[SCAN+rVV10] AlIn2GaPSb3 [Pm]: volume of the conventional unit cell = 233.9 Å³, number of formula units Z = 1, volume per atom = 29.24 Å³
[MACE-MPA-0 (machine-learned potential)] KNiS6I [P312] (remark: doubtful: it relaxed to a cell whose proportions differ from the given one's by over 8%): volume of the conventional unit cell = 285.5 Å³, number of atoms in the cell = 9
[r2SCAN+rVV10] Nb2Te5Zn2 [Fdd2, no. 43]: volume of the conventional unit cell (Z = 16) = 3800 Å³
[r2SCAN+rVV10] MoO2Pb [C2/m, no. 12]: volume of the conventional unit cell (8 atoms) = 125.8 Å³
[DFT (PBE)] CsCuMn3S4 [Ima2]: volume of the conventional unit cell (Z = 4) = 935.3 Å³, volume per atom = 25.98 Å³
[r2SCAN+D3(BJ)] AsF8MgO2V [Cm, no. 8]: volume of the conventional unit cell (26 atoms) = 359.9 Å³
[PBE+D3(BJ)] ordered W0.5Mo0.5Te2 [P-6m2, no. 187]: volume of the conventional unit cell (6 atoms) = 145.2 Å³, volume per atom = 24.20 Å³
[SevenNet-l3i5 (machine-learned potential)] AgFeAs [P4/nmm] (remark: doubtful: it relaxed to a cell whose proportions differ from the given one's by over 8%): volume of the conventional unit cell = 95.83 Å³, number of atoms in the cell = 6
[PBEsol+SOC] AuPbBi [F-43m]: volume of the conventional unit cell (12 atoms) = 333.6 Å³
[DFT (PBE)] KPt2 [Fd-3m]: volume of the conventional unit cell (24 atoms) = 479.5 Å³
[r2SCAN meta-GGA] As2GaIn2Sb [P3m1, no. 156]: volume of the conventional unit cell (Z = 1) = 172.5 Å³
[r2SCAN meta-GGA] VN (vanadium nitride) [P-62m, no. 189]: volume of the conventional unit cell (Z = 3) = 55.12 Å³, volume per atom = 9.186 Å³
[r2SCAN meta-GGA] Bi2O2Se3Sr2 [C2/m, no. 12]: volume of the conventional unit cell (18 atoms) = 446.8 Å³
[MACE-MPA-0 (machine-learned potential)] MoNi8V [P4/m, no. 83]: volume of the conventional unit cell = 115.0 Å³, number of atoms in the cell = 10
[DFT (PBEsol)] AgZnZr [P-6m2, no. 187]: volume of the conventional unit cell (3 atoms) = 51.54 Å³, volume per atom = 17.18 Å³
[BEEF-vdW] ordered VMo0.5W0.5O5 [P-4, no. 81] (remark: doubtful): volume of the conventional unit cell = 215.2 Å³, number of atoms in the cell = 14
[r2SCAN meta-GGA] Mn2GaAl [Pmmm]: volume of the conventional unit cell = 55.96 Å³, number of formula units Z = 1
[HSE06 hybrid DFT] Cs2ZrO3 (cesium zirconate) [Cmcm, no. 63]: volume of the conventional unit cell = 524.4 Å³, number of atoms in the cell = 24
[r2SCAN meta-GGA] Mg3Pd4Sb [C2/m, no. 12]: volume of the conventional unit cell = 261.5 Å³, number of atoms in the cell = 16
[SOGGA11-X] Cs3I4K [Cmmm, no. 65]: volume of the conventional unit cell = 879.6 Å³, number of formula units Z = 2, volume per atom = 54.97 Å³
[r2SCAN+U] Li6Mn9O20 [P-1, no. 2]: volume of the conventional unit cell (70 atoms) = 683.2 Å³
[DFT (PBEsol)] LuCu2Be2 [I4/mmm]: volume of the conventional unit cell (Z = 2) = 131.0 Å³
[r2SCAN meta-GGA] Ba2Pd3Zn14 [R-3m, no. 166]: volume of the conventional unit cell (hexagonal axes, 57 atoms) = 999.2 Å³
[DFT (PBE)] Al5Co3Ir2 [P-6m2, no. 187]: volume of the conventional unit cell = 140.4 Å³, number of atoms in the cell = 10, volume per atom = 14.04 Å³